Calculated properties

compound; symmetry; case; theory; remark; result
HfRhCuSn; F-43m; (110) surface, ending in HfRhCuSn over HfRhCuSn; DFT (r2SCAN); -; E_surf 1.5 J/m²
CdSnO3 (cadmium metastannate); R-3c; -1% biaxial strain in the (0001) plane; DFT (PBEsol); -; V/N 12 Å³/atom
TeO2; C2/c; Sn on Te's site, in the growth that favours it most; r²SCAN+rVV10 with HSE06 band edges; further charges may be stable; ΔH_f (E_F = E_VBM + E_g/2) 2.78 eV
Sb2S3 (antimony sulfide); P-1; (010) surface, terminated by S over S and Sb; r²SCAN+rVV10; -; half the trace of the surface stress tensor (tensile positive) 0.1 N/m
amorphous iron-boron-carbon (66 at.% Fe, 28 at.% B and 6 at.% C); -; -; DFT (r2SCAN); a learned potential made the glass; "dens. 7.059 g/cc; average CN 11.485; bond length (mean) 2.381 Å; formation energy 0.040 eV per atom"
Cu3NbSe4(100) (P-43m)/SrTiO3(100) (Pm-3m); -; -; r²SCAN+rVV10; -; shortest interatomic distance across the interface 1.85 Å
CuMnCrS4; Imma; -; DFT (r2SCAN); -; "number of 3d electrons per copper atom in filled states 9.6; band center ε_3d − E_F of occupied Cu states -2.40 eV; number of 3d electrons per manganese atom in filled states 5.2; band center ε_3d − E_F of occupied Mn states -3.84 eV; number of 3d electrons per chromium atom in filled states 4.7; band center ε_3d − E_F of occupied Cr states -2.56 eV"
AlGeSe; R-3m; -; DFT (r2SCAN); -; "crystallographic density D_x 3.96 g/cc; formation energy with respect to competing phases 9 meV per atom; E_coh per atom 3.92 eV per atom"
barium scandium oxide Ba2Sc2O5; Pbam; at 300 K; DFT (r2SCAN); -; "median MFP of heat-carrying phonons 28 nm; median group speed of heat-conducting phonon modes 2.8 km/s; median lifetime of heat-carrying phonons 8.9 ps"
hafnium zirconium nickel arsenide Hf2ZrNi4As4; Pm; -; DFT (r2SCAN); -; elastic constant C46 -0.3 GPa
Ga4SSe3Te2; R3m; -; TASK; -; computed bandgap 0.0 eV
gold bismuth antimonide Au2BiSb2; R-3m; -; r²SCAN+rVV10; -; (ρλ)_max (worst transport axis) 14.9 ×10⁻¹⁶ Ω m²
KOsOBr4; -; Sr-for-K substitution in a sheet, 1 in 4; DFT (PBEsol); -; "density of states within about 0.4 eV of the Fermi energy 0.688 states/eV per atom; maximum local spin moment 0.000 μB"
Zr4MnRu3; P4/mmm; -; r²SCAN + SOC; -; spin magnetization 0.16 T
CdTiGeO5; C2/c; -; DFT (r2SCAN); -; "minimum germanium–oxygen bond distance d_min 1.75 Å; minimum titanium–oxygen bond distance d_min 1.90 Å; minimum cadmium–oxygen bond distance d_min 2.26 Å"
strontium iron oxide SrFe2O4; P2_1/m; -; r²SCAN+U; -; "Sr a-axis RMS displacement at 298 K 0.081 Å; rms vibrational amplitude of Sr in the b direction at 298 K 0.076 Å; Sr c-axis RMS displacement at 298 K 0.069 Å; Fe a-axis RMS displacement at 298 K 0.064 Å; rms vibrational amplitude of Fe in the b direction at 298 K 0.069 Å; Fe c-axis RMS displacement at 298 K 0.068 Å"
intermetallic Mn3Sn2; Pnma; (102) surface; DFT (r2SCAN); -; electron work function 4.4 eV
LaSbO4 (lanthanum orthoantimonate); P2_1/c; -; hybrid DFT (HSE06); -; "electronic dielectric constant 3.57; optical index n 1.89; birefringence δ 0.062; R (below E_g) 0.095; electronic polarizability 9.79 Å³ per formula unit"
indium aluminum antimonide InAl3Sb4; P3m1; +3% biaxial strain in the (11-20) plane, other dimensions held; DFT (r2SCAN); -; lowest optical-branch frequency at the BZ center (negative for an imaginary mode) 36.56 cm⁻¹
magnesium zinc titanium oxide MgZn2Ti3O8; C2/m; -; r²SCAN+U; -; CBM effective mass 1.70 mₑ
NbWMo14; P4/mmm; -; DFT (r2SCAN); -; "EFG V_zz (Nb) -0.43 ×10²¹ V/m²; asymmetry parameter η of the Nb EFG tensor 0.00; Nb quadrupolar coupling magnitude 3.29 MHz; maximum niobium nuclear quadrupole resonance (NQR) frequency 0.548 MHz"
calcium zirconium tin oxide Ca2ZrSnO6; R3; -; DFT (r2SCAN); -; "average vibrational frequency of the calcium atoms 212 cm⁻¹; average vibrational frequency of the zirconium atoms 236 cm⁻¹; average vibrational frequency of the tin atoms 217 cm⁻¹; average vibrational frequency of the oxygen atoms 410 cm⁻¹"
AgAlP2S6; C2; -; hybrid DFT (HSE06); -; computed bandgap 2.8 eV
SrCa3Te4; Cmmm; holes; HSE06 + SOC; -; "thermopower S with 1e+18 carriers/cm³ at 600 K 538 μV K⁻¹; thermopower S with 1e+19 carriers/cm³ at 600 K 342 μV K⁻¹; thermopower S with 1e+20 carriers/cm³ at 600 K 160 μV K⁻¹; thermopower S with 1e+21 carriers/cm³ at 600 K 48 μV K⁻¹"